DFT results

Lu1 Ni1 (Pm3̄m) | r2SCAN meta-GGA | volume of the unit cell (2 atoms): 35.07 Å³
TaNi2Al3 (P4/mmm) | r2SCAN meta-GGA | unit cell volume (6 atoms): 79.74 Å³ | volume per atom: 13.29 Å³
hcp Fe (P6₃/mmc) | r2SCAN meta-GGA | unit cell volume: 24.34 Å³ | number of atoms in the cell: 2
C3 Hf1 N3 Ti5 (Pm) | WC | unit-cell volume: 121.3 Å³ | number of atoms in the cell: 12
O5 W2 (C2/c) | r²SCAN+U | unit cell volume: 329.0 Å³ | number of formula units Z: 4
Tc3Sn (Pmmn) | r2SCAN meta-GGA | unit cell volume (Z = 2): 125.1 Å³
Al1 Au2 Hf1 (Fm3̄m) | PET-OMAD-S (machine-learned potential) | unit cell volume (16 atoms): 279.3 Å³
Co2GeAs (P21/c) | DFT (PBEsol) | volume of the conventional unit cell: 203.8 Å³ | number of atoms in the cell: 16
Pb1 Se7 Te1 Zn7 (P3m1) | DFT (PBEsol) | unit-cell volume: 394.3 Å³ | number of atoms in the cell: 16
Ge1 Sn1 (P3̄m1) | r2SCAN meta-GGA | conventional cell volume (4 atoms): 116.1 Å³
Cl2 F1 La1 (Cmcm) | HSE06+D3 | unit cell volume: 392.0 Å³ | number of atoms in the cell: 16
B1 K1 O1 S1 (Ima2) | r²SCAN+rVV10 | volume of the conventional unit cell (Z = 4): 330.1 Å³
Al1 C1 Mn3 (Pm3̄m) | PET-OMat-S (machine-learned potential) | volume of the unit cell: 54.80 Å³ | number of atoms in the cell: 5 | volume per atom: 10.96 Å³
Al4TeSe2S (P3m1) | rev-vdW-DF2 | volume of the unit cell: 206.3 Å³ | number of atoms in the cell: 8
C2 Hf1 Ti1 (P4/mmm) | DFT (PBEsol) | cell volume: 44.64 Å³ | number of atoms in the cell: 4
C3 Ga2 Ti4 (R3̄m) | DFT (PBEsol) | volume of the unit cell (hexagonal axes, 27 atoms): 337.8 Å³
Sc3CuCd3Si2 (P-62m) | r2SCAN meta-GGA | volume of the unit cell: 167.8 Å³ | number of atoms in the cell: 9
B10 Mn1 Zr2 (Pbam) | DFT (PBE) | unit cell volume (Z = 2): 254.5 Å³
Ru3 Si2 Th1 (P6/mmm) | r2SCAN meta-GGA | unit-cell volume (6 atoms): 98.19 Å³
Ag1 As4 Cu3 O4 Th4 (I4̄2m) | DFT (PBEsol) | volume of the unit cell: 528.6 Å³ | number of formula units Z: 2
LuOCl (R-3m) | r²SCAN+D4 | cell volume V (hexagonal axes): 330.1 Å³ | number of atoms in the cell: 18
Au6 Cu7 Mg1 (Amm2) | PET-MAD-S 1.6 (machine-learned potential) | cell volume V: 408.1 Å³ | number of atoms in the cell: 28
Hg1 Mg1 S2 (R3̄m) | r2SCAN meta-GGA | conventional cell volume (hexagonal axes): 289.0 Å³ | number of atoms in the cell: 12
K2 Na1 Nb2 O9 Ta1 (Pm) | DFT (PBE) | unit-cell volume (Z = 1): 195.9 Å³ | volume per atom: 13.06 Å³
As2 Ga4 P1 Sb1 (R3m) | PET-OMAD-S (machine-learned potential) | volume of the unit cell (hexagonal axes, 24 atoms): 561.2 Å³
Al3 Ga2 O11 Pb1 Ta1 (P6₃mc) | r2SCAN meta-GGA | volume of the conventional unit cell (36 atoms): 379.8 Å³
Ba1 F6 Si1 (F4̄3m) | r2SCAN meta-GGA | cell volume V: 505.3 Å³ | number of atoms in the cell: 32 | volume per atom: 15.79 Å³
Co1 Pt1 (Pmma) | EAM (force field) | conventional cell volume: 50.87 Å³ | number of atoms in the cell: 4
K1 Mn1 O2 (C2/m) | r²SCAN+rVV10 | volume of the unit cell (8 atoms): 102.2 Å³
C5 Si3 (P4̄3m) | rSCAN | cell volume V (Z = 1): 73.28 Å³
YInSc2AlGaN6 (C2) | MACE-MPA-0 (machine-learned potential) | conventional cell volume: 277.1 Å³ | number of atoms in the cell: 24
Cs1 F6 Mg1 Sc1 (P312) | SevenNet-0 (machine-learned potential) | unit cell volume (9 atoms): 172.1 Å³